optB88-vdW run on antiperovskite Cr3PtN (remark: not the ground state; doubtful) finished: unit cell volume = 56.26 Å³, number of formula units Z = 1
r²SCAN run on ScAlTiO5 [P-1, triclinic] finished: unit cell volume = 361.0 Å³, number of formula units Z = 4